Q: What does PET-OMAD-S (machine-learned potential) give for CaIr2In2 (Fmmm)?
A: The conventional cell volume is 425.1 Å³ and the number of formula units Z is 4.

Q: What does DFT (PBEsol) give for Si5C4Ge (I-4)?
A: The conventional cell volume is 239.7 Å³, the number of formula units Z is 2 and the volume per atom is 11.99 Å³.

Task: estimate the vdW-DF-cx result for Ag4Zn2Al (I4/mmm).
Answer: conventional cell volume 241.2 Å³ and number of atoms in the cell 14

Q: What does SevenNet-l3i5 (machine-learned potential) give for InMnVBr6 (P312)?
A: The conventional cell volume is 284.8 Å³ and the number of formula units Z is 1.